| Compound | Space group | System | Method | Result |
|---|---|---|---|---|
| L12 Pt3In | - | (111) in-plane biaxial strain of +0.8% | PBEsol | density of states within about 0.2 eV of the Fermi level 0.751 states/eV per atom; mean Fermi velocity 3.947 10⁵ m/s; energy relative to the unstrained cell 2.219 meV/atom; mean in-plane stress, positive in tension 2.717 GPa |
| Y2W | I4/mmm | external pressure of 2 GPa | TM | density of states within about 0.2 eV of the Fermi level 1.429 states/eV per atom; mean Fermi velocity 3.405 10⁵ m/s |
| Zr2NbC3 | I4/mmm | - | HISS | density of states within about 0.2 eV of the Fermi level 0.183 states/eV per atom |
| ZrNi2Sn | Fm-3m | - | LDA | density of states within about 0.2 eV of the Fermi level 0.584 states/eV per atom; mean Fermi velocity 3.690 10⁵ m/s |
| RhPt3 | Pm-3m | - | SCAN+rVV10 | density of states within about 0.2 eV of the Fermi level 1.584 states/eV per atom; mean Fermi velocity 3.896 10⁵ m/s |
| Hf5ScRh4 | P4/mmm | - | r2SCAN | density of states within about 0.2 eV of the Fermi level 0.902 states/eV per atom |
| YZn2Ge | P4/mmm | - | WC | density of states within about 0.2 eV of the Fermi level 0.301 states/eV per atom; mean Fermi velocity 8.693 10⁵ m/s |
| HfNiAgAl | F-43m | - | HSE12 | density of states within about 0.2 eV of the Fermi level 0.294 states/eV per atom; mean Fermi velocity 5.288 10⁵ m/s; shear modulus (Hill average) 34.97 GPa; Young's modulus (Hill average) 96.24 GPa; elastic constant C11 142.4 GPa; elastic constant C12 122.7 GPa |
| AgY2ScC | P4/mmm | - | HSE06 | density of states within about 0.2 eV of the Fermi level 0.855 states/eV per atom |
| TiMoSi2 | C2/m | - | MS-B86bl | density of states within about 0.2 eV of the Fermi level 0.624 states/eV per atom; mean Fermi velocity 4.758 10⁵ m/s |
| NbAgSi2 | P4/nmm | - | OFR2 | density of states within about 0.2 eV of the Fermi level 0.240 states/eV per atom |
| Au2In2SnSb | R3m | - | AM05 | density of states within about 0.2 eV of the Fermi level 0.344 states/eV per atom |